Computed values

r2SCAN gives AgSbSe2S (Cmc21) a unit-cell volume of 488.5 Å³ and a number of formula units Z of 4.